Simulation summary

KSeAsS [Cc] | SG4 | unit cell volume: 511.1 Å³ | number of atoms in the cell: 16
Cs4SnSe4 [P-43m] | r2SCAN | unit cell volume: 384.1 Å³ | number of formula units Z: 1
MoRu3 [P-6m2] | r2SCAN | unit cell volume: 56.08 Å³ | number of atoms in the cell: 4
Li4Hg16Cd13Mn2Se32 [Cmm2] | r2SCAN+rVV10 | unit cell volume: 3696 Å³ | number of formula units Z: 2
Co3Sn7 [Im-3m] | r2SCAN | unit cell volume: 770.4 Å³ | number of atoms in the cell: 40 | volume per atom: 19.26 Å³
orthorhombic ZnSnN2 [Pna21] | r2SCAN | unit cell volume: 216.0 Å³ | number of atoms in the cell: 16
BaSr3Pd4Ag2 [C2] | GAM | unit cell volume: 561.0 Å³ | number of formula units Z: 2
RbKAgSb [Ama2] | r2SCAN | unit cell volume (16 atoms): 579.9 Å³ | volume per atom: 36.25 Å³
rock-salt ThSe | r2SCAN | unit cell volume: 209.9 Å³ | number of formula units Z: 4
ZnVO3 [C2/c] | r2SCAN+U | unit cell volume (40 atoms): 431.6 Å³ | volume per atom: 10.79 Å³
MoO3·2H2O [P21] | r2SCAN+rVV10 | unit cell volume: 214.8 Å³ | number of atoms in the cell: 20 | volume per atom: 10.74 Å³
Sc2SnGe [P63/mmc] | r2SCAN | unit cell volume: 191.5 Å³ | number of formula units Z: 2
Ti2TaMoSe8 [Pmm2] | rev-vdW-DF2 | unit cell volume: 258.7 Å³ | number of atoms in the cell: 12 | volume per atom: 21.56 Å³
NaHF2 [R-3m] | SevenNet-0 (machine-learned potential) | unit cell volume (hexagonal axes, Z = 3): 147.9 Å³
Mn3Fe3Co2Pt2 [P4mm] | PET-OMat-S (machine-learned potential) | unit cell volume: 127.2 Å³ | number of atoms in the cell: 10 | volume per atom: 12.72 Å³
Sr3InGa3 [C2/m] | r2SCAN | unit cell volume (28 atoms): 816.2 Å³